Simulation summary

[r²SCAN] Ba3O9Tl2U (P-3m1): volume = 16 Å³ per atom